Computed values

formula & space group & functional & result \\
\hline
Sr2BiNbO6 & Amm2 & r2SCAN+rVV10 & cell volume 448.3 Å³; number of atoms in the cell 20 \\
Cu$_2$S$_2$TeZr & #12 & DFT (r2SCAN) & unit cell volume (24 atoms) 545.0 Å³; volume per atom 22.71 Å³ \\
K$_9$HC$_{13}$O(OH)$_8$ & #2 & DFT (r2SCAN) & cell volume 1043 Å³; number of atoms in the cell 80 \\
h-zirconium ruthenium phosphide & #189 & DFT (PBEsol) & unit cell volume 134.3 Å³; number of atoms in the cell 9; volume per atom 14.92 Å³ \\
BGaO$_4$Pb & #62 & DFT (PBEsol) & conventional cell volume (28 atoms) 342.1 Å³ \\
SiSn & #40 & PET-OMat-S (machine-learned potential) & unit-cell volume 446.3 Å³; number of formula units Z 8; volume per atom 27.89 Å³ \\
SnSiGe2 & Cm & DFT (PBEsol) & unit cell volume 209.2 Å³; number of atoms in the cell 8 \\
CsAu2P & Cmcm & hybrid DFT (HSE06) & cell volume 518.4 Å³; number of formula units Z 4 \\